NiScZr in Cm; r²SCAN; volume of the unit cell (12 atoms) 228.5 Å³